First-principles data

Al4SeS3 (Pm) by PBEsol (remark: doubtful) → unit-cell volume 187.7 Å³, number of atoms in the cell 8, volume per atom 23.46 Å³
Sn2CuBa (Cmcm, orthorhombic) by r2SCAN → unit-cell volume 438.6 Å³, number of atoms in the cell 16